{"formula": "γ-TiAl", "sg": "P4/mmm", "xc": "r2SCAN", "cell volume V [Å³]": 32.12, "number of atoms in the cell": 2}
{"formula": "tetragonal Cu2MgSiS4", "sg": "I-42m, No. 121", "xc": "r2SCAN", "unit cell volume (16 atoms) [Å³]": 297.3, "volume per atom [Å³]": 18.58}
{"formula": "cubic Ge", "sg": "Ia-3, No. 206", "xc": "GFN1-xTB (tight binding)", "cell volume V [Å³]": 361.1, "number of atoms in the cell": 16}
{"formula": "hexagonal Ta2VN3", "sg": "P-6, No. 174", "xc": "LAK", "conventional cell volume [Å³]": 65.99, "number of formula units Z": 1}
{"formula": "rhombohedral ordered Hf0.25Zr0.75S2", "sg": "R-3m, No. 166", "xc": "r2SCAN+D3(BJ)", "unit-cell volume (hexagonal axes) [Å³]": 831.1, "number of atoms in the cell": 36, "volume per atom [Å³]": 23.09}
{"formula": "Tl2Ca2O5", "sg": "Cmcm", "xc": "PBE", "conventional cell volume (36 atoms) [Å³]": 522.4, "volume per atom [Å³]": 14.51}
{"formula": "Ta3CuZn2", "sg": "P4/mmm", "xc": "HSE06", "volume of the unit cell (6 atoms) [Å³]": 93.78}
{"formula": "YSc4InN6", "sg": "Cm", "xc": "PBEsol", "conventional cell volume (Z = 2) [Å³]": 287.1, "volume per atom [Å³]": 11.96}
{"formula": "beta-PbO", "xc": "vdW-DF2", "volume of the conventional unit cell [Å³]": 180.7, "number of atoms in the cell": 8}
{"formula": "Ti3Ru", "sg": "Cmcm", "xc": "r2SCAN", "unit cell volume (16 atoms) [Å³]": 249.4}
{"formula": "TlSe-type TlInTe2", "xc": "rSCAN", "unit cell volume [Å³]": 544.5, "number of atoms in the cell": 16}
{"formula": "tetragonal Sr2ZrO2Se2", "sg": "I4/mmm, No. 139", "xc": "SevenNet-0 (machine-learned potential)", "cell volume V (14 atoms) [Å³]": 292.8}
{"formula": "rocksalt RbF", "sg": "Fm-3m, No. 225", "xc": "rev-vdW-DF2", "conventional cell volume [Å³]": 180.0, "number of atoms in the cell": 8}
{"formula": "Cu2HgTiSSe3", "sg": "Cm", "xc": "r2SCAN+SOC", "unit cell volume [Å³]": 359.5, "number of formula units Z": 2, "volume per atom [Å³]": 22.47}
{"formula": "rhombohedral Na2ZnTi3O8", "sg": "R3m, No. 160", "xc": "r2SCAN", "conventional cell volume (hexagonal axes) [Å³]": 516.6, "number of atoms in the cell": 42}
{"formula": "monoclinic Ge3Si2", "sg": "Cm, No. 8", "xc": "PET-OMat-S (machine-learned potential)", "unit-cell volume [Å³]": 446.0, "number of formula units Z": 4}